Bi$_{6}$CdI$_{4}$S$_{8}$ (P$\bar{1}$, no. 2) was studied in r2SCAN+rVV10, where its ΔE$_{hull}$ equals 13 meV atom⁻¹, its cohesive energy E$_{c}$ equals 2.98 eV/atom, its density equals 6.10 g cm⁻³ and its energy of formation including the spin-orbit interaction equals -0.408 eV/atom.

VCrAs4 (Cm) was studied in r2SCAN meta-GGA, where its largest on-site spin moment (sphere-integrated) equals 2.19 μB.

Ba$_{2}$Bi$_{2}$Sr (P$\bar{3}$m1, no. 164) was studied in r2SCAN+rVV10, where its modulus of elasticity in shear equals 11.6 GPa, its Young's modulus equals 30.5 GPa, its Poisson's ratio (μ) equals 0.31, its density equals 5.86 g cm⁻³, its bulk modulus equals 27.1 GPa and its universal anisotropy index (5G_V/G$_{R}$ + K$_{V}$/K$_{R}$ − 6) equals 0.95.

Within r2SCAN meta-GGA, Bi2Te3O10 (C2/c) (remark: doubtful) is found to have a reciprocal of the direction-averaged inverse hole effective mass of 1.768 m_e.

ScZr2In (P4/mmm) was studied in r2SCAN meta-GGA, where its ε″ (interband, 3 eV) equals 11 and its ε″ (interband, 5 eV) equals 5.9.

Within r2SCAN + spin-orbit coupling, Fe$_{2}$Zn$_{3}$Zr$_{3}$ (P$\bar{6}$2m, no. 189) is found to have a magnetocrystalline anisotropy coefficient of -0.71 MJ/m³, a magneto-crystalline anisotropy energy E$_{MCA}$ of -0.30 meV per magnetic atom and a spin magnetization μ₀M of 0.27 T.

BiSn$_{3}$Te$_{4}$ (R$\bar{3}$m, no. 166) was studied in r2SCAN+rVV10, where its average net Bader charge per Bi atom equals 0.59 e, its average net Bader charge per Sn atom equals 0.63 e and its average net Bader charge per Te atom equals -0.62 e.

Within r2SCAN meta-GGA, Co$_{2}$VZn (Fm$\bar{3}$m, no. 225) is found to have a DOS at the Fermi level of 0.35 per eV per atom.

C$_{20}$H$_{36}$N$_{2}$O$_{4}$ (P$\bar{1}$, no. 2) was studied in r2SCAN+rVV10 shifted to the HSE06 gap, where its principal index of refraction at λ = 589 nm with vibration direction 36° from c equals 1.52, its 589 nm refractive index along an indicatrix axis inclined at 51° to b equals 1.63 and its 589 nm refractive index along an indicatrix axis inclined at 40° to b equals 1.67.

CdRh$_{2}$Sr$_{2}$ (Immm, no. 71) was studied in r2SCAN meta-GGA, where its real dielectric function ε$_{1}$(633 nm) equals -1.2 and its absorptive part ε$_{2}$ of the complex permittivity for 633 nm light equals 14.

OZr$_{3}$(11$\bar{2}$3) surface (R$\bar{3}$c, no. 167) (terminated by O over 3 Zr and, on the other side, terminated by 3 Zr over O) was studied in r2SCAN meta-GGA, where its average surface energy of the two slab faces equals 1.82 J m⁻² and its mean tensile surface stress averaged over in-plane directions equals 1.9 N/m.

AgGa$_{2}$LiTe$_{4}$ (I$\bar{4}$, no. 82) was studied in HSE06 hybrid DFT, where its theoretical energy band gap equals 1.90 eV.